First-principles data

A complex of a Ge vacancy and a H interstitial defect in argutite (germanium oxide) was studied in HSE06 (remark: the host may rearrange around v_Ge–H_i(+1); v_Ge–H_i can rearrange into a lower defect; v_Ge(0) can rearrange into a lower defect; the host may rearrange around v_Ge(0); v_Ge can rearrange into a lower defect), where its E_bind (positive means attraction) for Fermi level at the valence band maximum equals 1.77 eV. Within r²SCAN, a complex of Be at the Al position and an As vacancy in zinc blende aluminium arsenide (F-43m, No. 216) is found to have an E_bind (positive means attraction) for (Be_{Al}-V_{As})^2+ formed from Be_{Al}^- + V_{As}^3+ of 1.58 eV, an E_bind (positive means attraction) for (Be_{Al}-V_{As})^0 formed from Be_{Al}^- + V_{As}^+ of 0.91 eV and an E_bind (positive means attraction) for (Be_{Al}-V_{As})^- formed from Be_{Al}^- + V_{As}^0 of 0.55 eV. A complex of Na at the Sn position and an O vacancy in alpha-tin(II) oxide was studied in HSE06, where its E_bind (positive means attraction) for Fermi level at the valence band maximum equals 0.60 eV, its E_bind (positive means attraction) for Fermi level in the middle of the gap equals 0.54 eV, its E_bind (positive means attraction) for Fermi level at the conduction band minimum equals -0.08 eV and its E_bind (positive means attraction) for neutral defects equals 0.54 eV. Within PBE0, a complex of C at the Si position and a Cu interstitial defect in α-quartz silicon(IV) oxide (P3221, No. 154) (remark: C_Si–Cu_i(-3) can rearrange into a lower defect; the host may rearrange around C_Si–Cu_i(-3); some electrons of C_Si–Cu_i(-3) may be the host's own; C_Si–Cu_i(-3) may not be converged; C_Si–Cu_i can rearrange into a lower defect; some electrons of C_Si(-2) may be the host's own; the host may rearrange around C_Si(-2); the host may rearrange around Cu_i(-1)) is found to have an E_bind (positive means attraction) for (C_{Si}-Cu_{i})^3- formed from C_{Si}^2- + Cu_{i}^- of 1.81 eV.